Computed values

Compound  Space group  Case  Method  Incompressibility [GPa]  observed
AuCuGe2  P-3m1  -  PET-MAD-S 1.6 (machine-learned potential)  103  -
rock salt BaTe  Fm-3m  at 1 GPa  GGA-PBEsol  37  BaTe (Fm-3m): bulk modulus = 29.4 GPa (high-pressure x-ray diffraction)